When SnSiGe₂ in P3m1 is calculated with LDA, the cell volume V is 285.6 Å³ and the number of atoms in the cell is 12. When NaLa₃GeTe₃ in Pm3̄m is calculated with r2SCAN+rVV10, the cell volume V is 262.9 Å³, the number of atoms in the cell is 8 and the volume per atom is 32.86 Å³. We ran PET-OMat-S (machine-learned potential) on Ge₇Si₉ in Pm and found that its cell volume V (16 atoms) is 347.8 Å³. We ran HSE06+D3(BJ) on W2Mo2S7Se in P3m1 and found that its cell volume V is 203.5 Å³ and its number of formula units Z is 1. We ran PBEsol on Mg₆SnSSe₆ in R3m and found that its cell volume V (hexagonal axes) is 871.7 Å³ and its number of atoms in the cell is 42. When Ba2ZrTiO6 in Fm-3m is calculated with PBEsol, the cell volume V is 539.8 Å³ and the number of formula units Z is 4. We ran r2SCAN+rVV10 on RbAgB₂Se₄ in P2/m and found that its cell volume V is 199.6 Å³ and its number of atoms in the cell is 8. When CaZn₂As₂ in P3̄m1 is calculated with LDA, the cell volume V is 97.85 Å³ and the number of formula units Z is 1. When CoGe (cobalt monogermanide) in P6₃/mmc is calculated with MACE-MPA-0 (machine-learned potential), the cell volume V is 66.99 Å³, the number of formula units Z is 2 and the volume per atom is 16.75 Å³. When BC₂V₆ in R3̄ is calculated with r2SCAN, the cell volume V (hexagonal axes, 27 atoms) is 296.6 Å³. We ran r2SCAN on Mo₃B₂ in P4/mbm and found that its cell volume V (10 atoms) is 113.7 Å³ and its volume per atom is 11.37 Å³. We ran GFN1-xTB (tight binding) on PbSiGe₁₆C₂ in Pm and found that its cell volume V is 453.1 Å³, its number of formula units Z is 1 and its volume per atom is 22.66 Å³. We ran r2SCAN on SrLa₃Mn₄Sn₄ in P4/nmm and found that its cell volume V (48 atoms) is 1289 Å³. We ran HSE06+D3 on AsSBr in Pna2₁ and found that its cell volume V is 298.1 Å³ and its number of atoms in the cell is 12. We ran MACE-MPA-0 (a learned potential that was trained on PBE), at its own relaxed structure and not DFT's on ErPt₃ in Pm3̄m and found that its cell volume V (Z = 1) is 70.32 Å³. When (As₄SeS₂)(As₄S₃) in P1 is calculated with r2SCAN+rVV10, the cell volume V is 377.7 Å³, the number of formula units Z is 1 and the volume per atom is 26.98 Å³. When CaMnSnO4 in Imma is calculated with PBE, the cell volume V (28 atoms) is 394.3 Å³. When CsNaMg₂Bi₂ in P4mm is calculated with PET-OMat-S (machine-learned potential), the cell volume V is 225.4 Å³, the number of formula units Z is 1 and the volume per atom is 37.57 Å³. When ErP (erbium monophosphide) in Fm3̄m is calculated with PET-OMat-S (machine-learned potential) (remark: not the ground state), the cell volume V (Z = 4) is 176.9 Å³. When HfZrSi₂O₈ in I4̄m2 is calculated with MACE-MPA-0 (machine-learned potential), the cell volume V (24 atoms) is 268.3 Å³. We ran LDA on K₆O₂Se in P3̄1m and found that its cell volume V is 265.0 Å³ and its number of atoms in the cell is 9. When Sc₂Pd₂Sn in P4/mbm is calculated with MS0, the cell volume V is 189.1 Å³, the number of atoms in the cell is 10 and the volume per atom is 18.91 Å³. When Sc6S5 in C2/m is calculated with PBEsol, the cell volume V (22 atoms) is 397.2 Å³. When ZnGeN₂ (zinc germanium dinitride) in R3m is calculated with PBE+D3, the cell volume V (hexagonal axes, Z = 3) is 141.5 Å³. We ran PBEsol on LaCoSb₂ in P4/nmm and found that its cell volume V (Z = 2) is 187.6 Å³. When CdZnSeTe in P3m1 is calculated with PBEsol, the cell volume V is 112.3 Å³, the number of formula units Z is 1 and the volume per atom is 28.08 Å³. When TaTiIr4 in F-43m is calculated with PET-MAD-S 1.6 (machine-learned potential), the cell volume V (Z = 4) is 382.0 Å³. We ran SCAN on Rb₂AuF in R3̄m and found that its cell volume V (hexagonal axes, 12 atoms) is 358.0 Å³. When Sn₇C in P4̄m2 is calculated with PET-OMat-S (machine-learned potential), the cell volume V (Z = 1) is 246.3 Å³. We ran AM05 on ScTiCu₄ZnAl in P4/mmm and found that its cell volume V (8 atoms) is 109.4 Å³ and its volume per atom is 13.67 Å³. When SrSnSe₂ in R3̄m is calculated with r2SCAN, the cell volume V (hexagonal axes) is 354.4 Å³ and the number of formula units Z is 3. We ran r2SCAN on FeHg₂Al₃Ga₃ in P6̄2m (remark: doubtful) and found that its cell volume V is 156.5 Å³ and its number of formula units Z is 1.